According to DFT (PBEsol), tetragonal Sc₂EuO₄I (P4/mmm) has a lowest optical phonon at the zone centre (negative if imaginary) of -39.44 cm⁻¹. At the PET-OMat-S (machine-learned potential) level, trigonal Ga₃InP₃Sb (P3m1) ((112̄0) biaxial strain, ε = -0.8%) shows a lowest optical phonon at the zone centre (negative if imaginary) of 35.19 cm⁻¹. According to DFT (PBEsol), MgZr3 (P-6m2) has a lowest optical phonon at the zone centre (negative if imaginary) of 52.20 cm⁻¹. At the DFT (PBEsol) level, tetragonal In₅AgLa (P4/mmm) shows a lowest optical phonon at the zone centre (negative if imaginary) of 56.66 cm⁻¹, a resistivity from phonons at 300 K (in the basal plane) of 18.11 μΩ cm, a resistivity from phonons at 300 K (along c) of 26.73 μΩ cm, an electron-phonon coupling constant λ of 0.505 and an electrons' mean free path at 300 K of 7.344 nm. At the PET-MAD-S 1.6 (machine-learned potential) level, stannite SnCdCu₂Se₄ (I4̄2m) (uniaxial strain ∥ [001]: +4.5%) shows a lowest optical phonon at the zone centre (negative if imaginary) of 52.70 cm⁻¹. According to r2SCAN meta-GGA, rhombohedral CoFe₂Mn (R3̄m) has a lowest optical phonon at the zone centre (negative if imaginary) of 96.34 cm⁻¹. At the DFT (PBEsol) level, orthorhombic HgCdSTe (Pmm2) ((001) biaxial strain, ε = -0.8%) shows a lowest optical phonon at the zone centre (negative if imaginary) of 12.12 cm⁻¹. At the DFT-LDA level, VIr (P4/mmm) (on the lattice of VNi) shows a lowest optical phonon at the zone centre (negative if imaginary) of 254.8 cm⁻¹. At the DFT (PBEsol) level, Sc2S2Te (P-3m1) shows a lowest optical phonon at the zone centre (negative if imaginary) of 84.50 cm⁻¹. At the DFT (PBEsol) level, rhombohedral In₄Au₂Pd (R3̄m) shows a lowest optical phonon at the zone centre (negative if imaginary) of 51.96 cm⁻¹. At the PET-OMAD-S (machine-learned potential) level, monoclinic SnCuScS₃ (P2₁/m) shows a lowest optical phonon at the zone centre (negative if imaginary) of 32.70 cm⁻¹. According to HSE06 hybrid DFT, dhcp Pd (P6₃/mmc) (uniaxial strain ∥ [112̄0]: +1.6%) has a lowest optical phonon at the zone centre (negative if imaginary) of 32.31 cm⁻¹. At the MACE-MPA-0 (machine-learned potential) level, tetragonal LuY₃Mg₂ (P4/mmm) shows a lowest optical phonon at the zone centre (negative if imaginary) of 57.44 cm⁻¹. According to DFT (PBEsol), Cd4MnSe2Te3 (Imm2) (remark: not the ground state) has a lowest optical phonon at the zone centre (negative if imaginary) of 28.27 cm⁻¹. According to r2SCAN meta-GGA, BaLa2Ga3 (P4/mmm) (on the lattice of CaLa2Ga3) has a lowest optical phonon at the zone centre (negative if imaginary) of 62.01 cm⁻¹. According to r²SCAN+D3(BJ), rhombohedral OsLi₂Cl₆ (R3̄) (remark: doubtful: the run may have ended in a false, metastable or unconverged electronic or spin state) has a lowest optical phonon at the zone centre (negative if imaginary) of -601.3 cm⁻¹.